At the r2SCAN+U level, FeScO$_{3}$ (iron scandium oxide) (P6$_{3}$/mmc) shows a net magnetization after relaxing the spin orientations of 0.00 T and a net magnetisation per magnetic atom with non-collinear spins allowed of 0.00 μ_B.